Calculated properties

crystal & symmetry & functional & result \\
\hline
Ag2 Ba1 S2 & P-3m1 & r2SCAN & Ag root mean square displacement (1D RMSD) at 298 K 0.157 Å; Ba root mean square displacement (1D RMSD) at 298 K 0.103 Å; S root mean square displacement (1D RMSD) at 298 K 0.105 Å \\
Nb1 Ni1 Si1 & Pnma & r2SCAN & Nb root mean square displacement (1D RMSD) at 298 K 0.058 Å; Ni root mean square displacement (1D RMSD) at 298 K 0.068 Å; Si root mean square displacement (1D RMSD) at 298 K 0.064 Å \\
Te9 V2 & C2/c & r2SCAN+rVV10 & V root mean square displacement (1D RMSD) at 298 K 0.117 Å; Te root mean square displacement (1D RMSD) at 298 K 0.142 Å \\